Calculated properties

At the r²SCAN+U level, Sr<sub>2</sub>Co(OH)<sub>6</sub> [P2<sub>1</sub>/c, #14] shows an energy separation to the next valence band of the same spin of 0.03 eV.
At the r²SCAN+rVV10 with HSE06 band edges level, Ca<sub>2</sub>Sn(001) [Pnma] with an YPt<sub>2</sub>(100) [Fd-3m] overlayer (remark: this method failed a lab check: a barrier's change between two metals on one substrate) shows an electron injection barrier of 0.519 eV and a hole injection barrier of -0.139 eV.
According to r²SCAN, MoFe<sub>3</sub>Ir<sub>12</sub> [P4/mmm, #123] has a DOS at E<sub>F</sub> of 0.78 per eV per atom.
At the HSE06 + spin-orbit coupling level, conduction-band electrons in cubic double perovskite Sr<sub>2</sub>MgTeO<sub>6</sub> shows a maximum power factor per unit relaxation time (PF/τ) at 300 K of 2.5 ×10¹⁰ W/(m K² s), a maximum power factor per unit relaxation time (PF/τ) at 600 K of 7.0 ×10¹⁰ W/(m K² s) and a maximum power factor per unit relaxation time (PF/τ) at 900 K of 13 ×10¹⁰ W/(m K² s).
According to r²SCAN, Hf<sub>3</sub>Rh<sub>2</sub>Pd<sub>2</sub> [C2/m, #12] has a V<sub>zz</sub>(Rh) of -7.58 ×10²¹ V/m², an electric field gradient asymmetry η at the rhodium nucleus of 0.60, a V<sub>zz</sub>(Pd) of -1.21 ×10²¹ V/m², an electric field gradient asymmetry η at the palladium nucleus of 0.68, a modulus of the palladium nuclear quadrupole coupling e²Qq/h of 19.3 MHz and a frequency of the uppermost Pd NQR line of 5.38 MHz.
At the r²SCAN level, Ta<sub>6</sub>CoSn<sub>2</sub> [P-62m, #189] shows a DOS at E<sub>F</sub> of 0.48 per eV per atom.
According to r²SCAN, Ni<sub>2</sub>IrTe<sub>4</sub> [C2/m, #12] has a V<sub>zz</sub>(Ni) of 2.03 ×10²¹ V/m², an electric field gradient asymmetry η at the nickel nucleus of 0.36, a modulus of the nickel nuclear quadrupole coupling e²Qq/h of 7.95 MHz and a frequency of the uppermost Ni NQR line of 4.06 MHz.
According to r²SCAN, Sr2MgAl3 [R-3m] (remark: metallic, and in good metals electrons carry most of the heat) has a bulk/shear modulus ratio of 1.27, a longitudinal sound velocity of 5.40 km s⁻¹, a shear sound velocity of 3.35 km s⁻¹, a v<sub>m</sub> of 3.69 km s⁻¹, a Debye temp. of 376 K and a lower limit of lattice thermal conductivity of 0.79 W/m·K.